Laboratory data

CaMg(CO3)2 (dolomite, R-3, hexagonal axes, 30 atoms per cell, 299 K, X-ray diffraction) by measurement -> unit cell volume 320.5 Å³, or 10.68 Å³ per atom